DFT results

We ran DFT (PBEsol) on NaCl-type OSr and found that its directionally averaged hole effective mass (harmonic mean) is 0.819 mₑ.